{"formula": "SnWO4", "sg": "P2/c", "xc": "r2SCAN with independent particles and HSE06's gap, at 589 nm", "optical birefringence at λ = 589 nm (provided ħω is below the direct bandgap)": 0.271, "n at 589 nm (for ħω < direct Eg)": 2.32}
{"formula": "YBiO2Cl2", "sg": "P4/nmm, tetragonal", "xc": "r2SCAN+D4", "remark": "without LO-TO splitting", "highest-frequency Γ mode without LO–TO splitting [1/cm]": 563}